{"formula": "ClF6Fe", "sg": "P2_1, no. 4", "xc": "r²SCAN+U+rVV10", "maximum spin moment within an atomic sphere [μ_B]": 4.06, "average spin splitting within 1 eV below the valence band maximum [eV]": 0.035, "average spin splitting within 1 eV above the conduction band minimum [eV]": 0.014, "relative energy of the lowest-lying non-altermagnetic spin structure (lowest altermagnet taken as zero) [meV per magnetic atom]": 0.0}
{"formula": "orthorhombic LaLuO3(100)/tetragonal Sr2TiO4(001) stack", "xc": "r²SCAN+rVV10 with HSE06 band edges", "ΔEv (LaLuO3 relative to Sr2TiO4) [eV]": -0.305, "ΔEc (LaLuO3 relative to Sr2TiO4) [eV]": 2.72}
{"formula": "La4HfAs5", "sg": "I4", "xc": "r²SCAN+rVV10", "number of electrons in occupied 5d states per La atom": 2.0, "number of electrons in occupied 4f states per La atom": 0.2, "EF-referenced center of mass of the occupied La 4f partial DOS [eV]": -1.99, "number of electrons in occupied 5d states per Hf atom": 2.6, "number of electrons in occupied 4s states per As atom": 1.5, "EF-referenced center of mass of the occupied As 4s partial DOS [eV]": -10.53}
{"formula": "Al2NiSi", "sg": "P-3m1, no. 164", "xc": "r2SCAN", "imaginary part of the dielectric constant due to interband transitions at 0.5 eV": 29, "imaginary part of the dielectric constant due to interband transitions at 0.75 eV": 15, "imaginary part of the dielectric constant due to interband transitions at 1 eV": 15, "imaginary part of the dielectric constant due to interband transitions at 1.25 eV": 19, "imaginary part of the dielectric constant due to interband transitions at 1.5 eV": 22, "imaginary part of the dielectric constant due to interband transitions at 2 eV": 16}
{"formula": "HfS8SnV2", "sg": "Pm, no. 6", "xc": "BEEF-vdW", "remark": "doubtful: it relaxed to a cell whose proportions differ from the given one's by over 8%", "calculated band gap Eg [eV]": 0.0}
{"formula": "HfIn2Tl", "sg": "I-4m2, no. 119", "xc": "r²SCAN+SOC", "V/N [Å³ per atom]": 22}
{"formula": "CaCu16Ge8Hg7S32", "sg": "Cm, no. 8", "case": "spin polarisation off", "xc": "r²SCANh", "formation energy per atom [eV atom⁻¹]": -0.5}
{"formula": "Bi2GeTi4", "sg": "I4/mcm, no. 140", "xc": "r2SCAN", "V/N [Å³ per atom]": 20}